{"compound": "In₂Sn₂Te₃", "space_group": "No. 166", "method": "r²SCAN", "signed spin polarisation of the current (majority +, minority −) [%]": 0.00, "smallest unscreened plasma frequency for any polarisation direction [eV]": 1.14, "ħω_p (largest principal component) [eV]": 1.19, "resistivity scaling figure of merit ρ0 × λ [10⁻¹⁶ Ω m²]": 192.8, "resistivity × electron MFP, best axis [10⁻¹⁶ Ω m²]": 174.9, "ρλ along the worst axis [10⁻¹⁶ Ω m²]": 203.2}
{"compound": "Sc₃IrC₄", "space_group": "No. 12", "method": "r²SCAN", "signed spin polarisation of the current (majority +, minority −) [%]": 0.00, "smallest unscreened plasma frequency for any polarisation direction [eV]": 1.28, "ħω_p (largest principal component) [eV]": 2.80, "resistivity scaling figure of merit ρ0 × λ [10⁻¹⁶ Ω m²]": 42.7, "resistivity × electron MFP, best axis [10⁻¹⁶ Ω m²]": 26.6, "ρλ along the worst axis [10⁻¹⁶ Ω m²]": 98.2}